Simulation summary

| compound | space group | case | theory | remark | formation energy with the Fermi level at midgap [eV] |
|---|---|---|---|---|---|
| silver gallium aluminum telluride (Ag<sub>2</sub>GaAlTe<sub>4</sub>) | I-4, No. 82 | F<sub>Te</sub>, under the most favorable growth conditions for the defect | r2SCAN+rVV10 with HSE06 band edges | - | 2.30 |
| BaSrAg<sub>2</sub>Te<sub>2</sub>F<sub>2</sub> | P4mm, No. 99 | Ba<sub>Sr</sub>, under the most favorable growth conditions for the defect | r2SCAN with HSE06 band edges | - | 0.07 |
| ZnTaO3F | P-1 | F on O's site, site 2i at 0.21 0.38 0.9, in the growth that favours it most | r2SCAN with HSE06 band edges | further charges may be stable | -0.34 |
| AuSbO<sub>3</sub> | C2/m, No. 12 | Cl<sub>O</sub>, Wyckoff 4i, x = 0.45, y = 0, z = 0.68, at equilibrium with the decomposition phases | r2SCAN with HSE06 band edges | further charges may be stable; The perfect crystal gains by a distortion that a defect or a carrier set off in another calculation, so it is probably unstable at 0 K, and these numbers are for the undistorted form | 2.96 |
| magnesium scandium gallium oxide (MgScGaO<sub>4</sub>) | Imma, No. 74 | V<sub>O</sub>, Wyck. 8h, x/a = 0, y/b = 0.01, z/c = 0.25, allowed chemical potentials that minimize the defect's E<sub>f</sub> | r2SCAN with HSE06 band edges | further charges may be stable | 0.95 |
| ferroelectric LiTaO3 | R3c | F on O's site, in the growth that favours it most | r2SCAN with HSE06 band edges | further charges may be stable | -1.12 |
| RbMgAsI<sub>6</sub> | P312, No. 149 | H<sub>i</sub>, under the most favorable growth conditions for the defect | r2SCAN+rVV10 with HSE06 band edges | - | 1.16 |
| niobium palladium selenide (Nb<sub>2</sub>Pd<sub>3</sub>Se<sub>8</sub>) | Pbam, No. 55 | W<sub>Nb</sub>, under the most favorable growth conditions for the defect | r2SCAN with HSE06 band edges | further charges may be stable | 0.23 |
| LiCuCO<sub>3</sub> | P2<sub>1</sub>/c, No. 14 | V<sub>O</sub>, 4e site at (0.44, 0.74, 0.62), most favorable growth conditions for the defect | r2SCAN with HSE06 band edges | further charges may be stable | 2.29 |
| Ba<sub>3</sub>(BO<sub>3</sub>)P | P6<sub>3</sub>/mmc, No. 194 | F<sub>O</sub>, under the most favorable growth conditions for the defect | r2SCAN with HSE06 band edges | - | 1.44 |
| dolomite-type BaTi(BO3)2 | R-3 | F on O's site, in the growth that favours it most | r2SCAN with HSE06 band edges | further charges may be stable; The perfect crystal gains by a distortion that a defect or a carrier set off in another calculation, so it is probably unstable at 0 K, and these numbers are for the undistorted form | -0.22 |
| potassium scandium fluoride (KSc<sub>2</sub>F<sub>7</sub>) | Cmmm, No. 65 | Ba<sub>K</sub>, under the most favorable growth conditions for the defect | r2SCAN with HSE06 band edges | further charges may be stable; Its formation energy is below zero at every Fermi level, so either the crystal takes up this defect in bulk, or a competing phase that would limit it isn't listed | -2.99 |
| tungsten nitride (WN<sub>2</sub>) | Fd-3m, No. 227 | V<sub>N</sub>, in equilibrium with the host's decomposition products | r2SCAN with HSE06 band edges | - | 2.19 |
| Cu<sub>2</sub>BeSiS<sub>4</sub> | I-42m, No. 121 | Al<sub>Si</sub>, under the most favorable growth conditions for the defect | r2SCAN with HSE06 band edges | - | -0.12 |
| hexagonal Li<sub>3</sub>P | - | Li<sub>i</sub>, under the most favorable growth conditions for the defect | r2SCAN with HSE06 band edges | - | -0.22 |
| CH10AlFN2O6P2 | Cmcm | O vacancy, site 16h at 0.08 0.16 0.57, in equilibrium with the phases into which the crystal would decompose | r2SCAN+rVV10 with HSE06 band edges | further charges may be stable | 2.00 |
| Li8TaNb7O24 | R3 | Li vacancy, site 3a at 0 0 0, in the growth that favours it most | r2SCAN with HSE06 band edges | - | 0.69 |
| MgZnTeSe | R3m, No. 160 | V<sub>Se</sub>, under the most favorable growth conditions for the defect | r2SCAN+rVV10 with HSE06 band edges | - | 2.13 |
| LiNbO3-type ZnSnO<sub>3</sub> | R3c, No. 161 | O<sub>i</sub>, under the most favorable growth conditions for the defect | r2SCAN with HSE06 band edges | - | 3.54 |
| cadmium zinc selenide (CdZn<sub>4</sub>Se<sub>5</sub>) | R3m, No. 160 | Li<sub>Cd</sub>, under the most favorable growth conditions for the defect | r2SCAN with HSE06 band edges | further charges may be stable | -0.18 |
| SnB<sub>2</sub>O<sub>3</sub>F<sub>2</sub> | P31m, No. 157 | V<sub>Sn</sub>, under the most favorable growth conditions for the defect | r2SCAN+rVV10 with HSE06 band edges | further charges may be stable | -0.46 |
| lanthanum arsenide (LaAs<sub>2</sub>) | Cc, No. 9 | C<sub>As</sub>, Wyck. 4a, frac. coords. 0.2 0.38 0.1, most defect-favoring growth limit | r2SCAN with HSE06 band edges | - | 3.80 |
| SrCaMgSbAs | Cmc2<sub>1</sub>, No. 36 | V<sub>Mg</sub>, under the most favorable growth conditions for the defect | r2SCAN+rVV10 with HSE06 band edges | - | 1.59 |
| yttrium selenide (Y<sub>2</sub>Se<sub>3</sub>) | Fddd, No. 70 | La<sub>Y</sub>, 16g (0.12, 0.12, 0.38), in the defect's most favourable growth limit | r2SCAN+rVV10 with HSE06 band edges | - | 0.58 |